Calculated properties

Sc2AlB3N6 in P31m
functional: DFT-PBEsol
formation energy: -0.89 eV per atom

rock salt germanium monotelluride
functional: r²SCAN+rVV10
formation energy: -0.02 eV per atom
measured: GeTe (R3m): formation enthalpy = -7.8 kcal/mol (298 K)

Ba8Sn4S15 in Pca21, #29
functional: RPBE
formation energy: -1.43 eV per atom

Mg2Zn3S4Se in I-4m2
functional: vdW-DF-cx
remark: doubtful: it includes the strain energy of another functional's geometry
formation energy: -1.09 eV per atom

Ta2Pd in Fmmm
functional: DFT-PBEsol
formation energy: -0.25 eV per atom

Ba4LaS5 in I4/m
functional: r²SCAN+rVV10
formation energy: -2.42 eV per atom

TaMoInC in P-3m1, #164
functional: DFT-PBEsol
formation energy: -0.26 eV per atom

SrFe2Se4 in I4/m
functional: DFT-PBEsol
formation energy: -0.66 eV per atom